DFT results

Calculations on Ba2InRuO6 (Fm-3m) with r²SCAN and HSE06 yield a high-frequency relative permittivity of 5.25, an ε_ion of 17.1, an index of refraction of 2.29, a n_max − n_min of 0.000, a sub-bandgap reflectance of 0.154 and an electronic polarizability αe of 19.4 Å³ per formula unit.
Calculations on ScIrO4 (P21/c) with PBEsol+U yield a high-frequency relative permittivity of 22.0, an ε_ion of 12.9, an index of refraction of 4.70, a n_max − n_min of 1.150, a sub-bandgap reflectance of 0.421 and an electronic polarizability αe of 13.9 Å³ per formula unit.
With r2SCAN, we obtain for Bi3O5 (P-1) (remark: has imaginary modes) a high-frequency relative permittivity of 5.96, an index of refraction of 2.44, a n_max − n_min of 0.264, a sub-bandgap reflectance of 0.175, an electronic polarizability αe of 19.9 Å³ per formula unit and a highest polar longitudinal optical phonon frequency of 594 1/cm.
With r²SCAN and r²SCAN+rVV10, we obtain for SnBr2 (Pnma) a high-frequency relative permittivity of 5.42, an ε_ion of 26.0, an index of refraction of 2.33, a n_max − n_min of 0.219, a sub-bandgap reflectance of 0.159 and an electronic polarizability αe of 13.3 Å³ per formula unit.
With HSE06, we obtain for La2SiO4(CO3) (P-1) a high-frequency relative permittivity of 3.29, an index of refraction of 1.81, a n_max − n_min of 0.089, a sub-bandgap reflectance of 0.084 and an electronic polarizability αe of 14.7 Å³ per formula unit.
With HSE06, we obtain for BaSrMgP2 (Cmc21) a high-frequency relative permittivity of 7.03, an index of refraction of 2.65, a n_max − n_min of 0.022, a sub-bandgap reflectance of 0.205 and an electronic polarizability αe of 22.5 Å³ per formula unit.
Calculations on CdGa4As4Se (R3m) with r2SCAN yield a high-frequency relative permittivity of 10.9, an ε_ion of 2.47, an index of refraction of 3.30, a n_max − n_min of 0.036, a sub-bandgap reflectance of 0.286 and an electronic polarizability αe of 43.6 Å³ per formula unit.
Calculations on BaCr(AsO4)2 (C2/m) with HSE06 yield a high-frequency relative permittivity of 3.72, an index of refraction of 1.93, a n_max − n_min of 0.218, a sub-bandgap reflectance of 0.101 and an electronic polarizability αe of 19.3 Å³ per formula unit.
With r²SCAN and r²SCAN+rVV10, we obtain for Ag2HgSiTe2Se2 (C2) a high-frequency relative permittivity of 9.89, an ε_ion of 6.10, an index of refraction of 3.14, a n_max − n_min of 0.085, a sub-bandgap reflectance of 0.268 and an electronic polarizability αe of 39.4 Å³ per formula unit.
Calculations on Ba2IrO5 (Pnma) with r²SCAN and HSE06 yield a high-frequency relative permittivity of 5.23, an ε_ion of 14.2, an index of refraction of 2.29, a n_max − n_min of 0.110, a sub-bandgap reflectance of 0.153 and an electronic polarizability αe of 16.8 Å³ per formula unit.
Calculations on Y3O4Cl (Cmcm) with HSE06 yield a high-frequency relative permittivity of 3.42, an index of refraction of 1.85, a n_max − n_min of 0.025, a sub-bandgap reflectance of 0.089 and an electronic polarizability αe of 14.4 Å³ per formula unit.
With HSE06, we obtain for Ca2Ru7O18 (P-1) a high-frequency relative permittivity of 9.74, an index of refraction of 3.12, a n_max − n_min of 0.195, a sub-bandgap reflectance of 0.265 and an electronic polarizability αe of 55.2 Å³ per formula unit.
Calculations on Bi2O2S (Pnnm) with HSE06 yield a high-frequency relative permittivity of 8.75, an index of refraction of 2.96, a n_max − n_min of 0.262, a sub-bandgap reflectance of 0.245 and an electronic polarizability αe of 15.5 Å³ per formula unit.
With r2SCAN, we obtain for YMoN3 (C2/c) a high-frequency relative permittivity of 7.18, an ε_ion of 10.3, an index of refraction of 2.68, a n_max − n_min of 0.230, a sub-bandgap reflectance of 0.208 and an electronic polarizability αe of 12.0 Å³ per formula unit.
With r2SCAN, we obtain for SrSnO3 (R-3) a high-frequency relative permittivity of 3.55, an ε_ion of 6.78, an index of refraction of 1.88, a n_max − n_min of 0.082, a sub-bandgap reflectance of 0.094 and an electronic polarizability αe of 8.06 Å³ per formula unit.
With r²SCAN and r²SCAN+rVV10, we obtain for In2(BF4)F (Cm) a high-frequency relative permittivity of 7.10, an ε_ion of 9.40, an index of refraction of 2.66, a n_max − n_min of 2.435, a sub-bandgap reflectance of 0.206 and an electronic polarizability αe of 20.8 Å³ per formula unit.